Computed values

ZrPt₅As (P4/mmm) / r²SCAN / unit cell volume: 116.4 Å³ / number of formula units Z: 1
SrHfNiAs₂ (I4̄m2) / SCAN+rVV10 / unit-cell volume (10 atoms): 211.0 Å³
Na₃MoN₃ (Cc) / HSE06 / unit cell volume: 845.0 Å³ / number of atoms in the cell: 56 / volume per atom: 15.09 Å³
zinc-blende SnGe / LDA / cell volume V: 222.4 Å³ / number of formula units Z: 4 / volume per atom: 27.80 Å³
Sb (Pm-3m) / PBE / unit cell volume (1 atom): 29.87 Å³
xenotime-type ScAsO₄ / r2SCAN+rVV10 / volume of the conventional unit cell: 274.3 Å³ / number of formula units Z: 4
Hf₄Ta₂Ga₃C₃ (C2/c) / r²SCAN / unit-cell volume: 738.2 Å³ / number of atoms in the cell: 48
Cu2ScAlO4 (C2/m) / r²SCAN / unit cell volume: 181.1 Å³ / number of formula units Z: 2
Ti₃Mo (Immm) / PET-MAD-S 1.6 (machine-learned potential) / volume of the unit cell (8 atoms): 134.7 Å³ / volume per atom: 16.84 Å³
Ga₃PSe₃ (Pc) / r²SCAN / cell volume V: 329.3 Å³ / number of atoms in the cell: 14 / volume per atom: 23.52 Å³
chalcopyrite LiInTe₂ (I4̄2d) / PBE+D3 / conventional cell volume (16 atoms): 511.7 Å³
BeZnSnGeP₄ (Aem2) / HSE06 / volume of the conventional unit cell (Z = 4): 640.0 Å³
Pd₂SnBi₂ (P3̄m1) / r2SCAN+rVV10 / unit cell volume: 122.1 Å³ / number of atoms in the cell: 5
CsNaMg2P2 (P4mm) / PBEsol+D3(BJ) / unit cell volume: 148.4 Å³ / number of formula units Z: 1
ScMnZn₄ (F4̄3m) / r²SCAN / volume of the conventional unit cell: 368.2 Å³ / number of formula units Z: 4
Sc₃Sb₂Se (Immm) / PET-OMAD-S (machine-learned potential) / conventional cell volume (Z = 2): 274.0 Å³
CoO₂ (I4̄2d) / r2SCAN+U / volume of the conventional unit cell: 228.6 Å³ / number of formula units Z: 4
InF₃ (R3̄c) / MACE-MPA-0 (a learned potential that was trained on PBE), at its own relaxed structure and not DFT's / volume of the unit cell (hexagonal axes, Z = 6): 390.7 Å³
Hf3TiZr8N4 (C2/m) / r²SCAN / conventional cell volume (32 atoms): 569.5 Å³
BaCaAl₂Ga₆ (C222) / MACE-MPA-0 (machine-learned potential) / unit cell volume (20 atoms): 437.8 Å³ / volume per atom: 21.89 Å³
InGaAlAs₃ (Imm2) / PBE / volume of the conventional unit cell (12 atoms): 306.4 Å³ / volume per atom: 25.53 Å³
PtCdSi (P4/nmm) / r²SCAN / cell volume: 111.1 Å³ / number of formula units Z: 2
MgPtTe (F4̄3m) / r²SCAN / cell volume (12 atoms): 256.6 Å³
rhombohedral AlF₃ / BLYP / volume of the unit cell (hexagonal axes, 24 atoms): 293.6 Å³
Fe7Ni (Cmmm) / PET-OMat-S (machine-learned potential) / volume of the unit cell (Z = 2): 182.6 Å³
HfGeO₄ (Cmmm) / PET-OMAD-S (machine-learned potential) / cell volume: 131.0 Å³ / number of atoms in the cell: 12 / volume per atom: 10.92 Å³
SrCu₂Zn₉ (I4₁/amd) / r²SCAN / unit cell volume (Z = 4): 742.1 Å³
Sr₂Bi₂Te₅ (P3̄m1) / r2SCAN+rVV10 / unit cell volume (9 atoms): 332.2 Å³
SiBr₂F₂ (Fdd2) / rev-vdW-DF2 / unit cell volume: 1055 Å³ / number of atoms in the cell: 40
Rb₃YCl₆ (R3̄) / r2SCAN0 / unit cell volume (hexagonal axes, 30 atoms): 1059 Å³
Sr₃O₂(O₂) (Cm) / r²SCAN / unit cell volume: 225.5 Å³ / number of formula units Z: 2
NaBaP₃O₉ (P2₁2₁2₁) / vdW-DF3-opt2 / conventional cell volume: 779.0 Å³ / number of atoms in the cell: 56 / volume per atom: 13.91 Å³